First-principles data

At the hybrid DFT (HSE06) level, Cs<sub>2</sub>RbPO<sub>4</sub> (space group Imm2, #44) shows a calculated direct gap E<sub>g</sub>^dir of 4.75 eV and a calculated band gap with SOC of 4.75 eV.